{"formula": "BaMnSi3O9", "sg": "P-6c2", "xc": "r2SCAN+U", "largest spin moment within a sphere [μB]": 2.58, "best other order less best altermagnet [meV per magnetic atom]": -0.6}
{"formula": "KBiCu2S3", "sg": "P-1", "xc": "r2SCAN shifted to the HSE06 gap", "calculated onset above band gap [eV]": 0.12, "onset of direct absorption at 10 per μm [eV]": 2.10, "direct absorption at 589 nm [per μm]": 10, "efficiency of an ideal solar cell 0.5 μm thick by direct absorption [%]": 29.1}
{"formula": "Hf2MoPt", "sg": "P4/mmm", "xc": "r2SCAN", "calculated band gap [eV]": 0.00}
{"formula": "Al2SbAs", "sg": "P-4m2", "case": "(100) surface plane, outermost layer AlSb, subsurface AlAs, from the bulk band edges", "xc": "HSE06", "surface electron affinity [eV]": 4.10}
{"formula": "Sr3Ca7Pt4", "sg": "C2/m", "xc": "r2SCAN", "plasma frequency [eV]": 1.93, "rms Fermi velocity [×10⁵ m/s]": 2.61, "resistivity times mean free path [×10⁻¹⁶ Ω m²]": 37.7, "lowest plasma frequency [eV]": 1.70, "highest plasma frequency [eV]": 2.05, "resistivity times mean free path along best axis [×10⁻¹⁶ Ω m²]": 33.7}
{"formula": "CuPdTe2", "sg": "C2/m", "xc": "r2SCAN", "unscreened plasma energy of free electrons [eV]": 3.83, "least unscreened plasma energy over polarisations [eV]": 3.22, "lowest plasmon [eV]": 16.66, "plasmonic quality −ε1/ε2 at 633 nm": 0.58, "sunlight absorbed by an opaque piece [%]": 40, "daylight through a 10 nm film [%]": 38}
{"formula": "ScWMn4", "sg": "F-43m", "xc": "r2SCAN", "interband ε2 (0.5 eV)": 63, "interband ε2 (0.75 eV)": 45, "interband ε2 (1 eV)": 40, "interband ε2 (1.25 eV)": 33, "interband ε2 (1.5 eV)": 31, "interband ε2 (2 eV)": 26}
{"formula": "La3ONS2", "sg": "C2/m", "case": "Pr atom occupying a La lattice site, most favourable growth environment for this defect, position 4i, (x, y, z) = (0.2, 0, 0.67)", "xc": "r2SCAN with HSE06 band edges", "formation energy with Fermi level in mid gap [eV]": -0.04}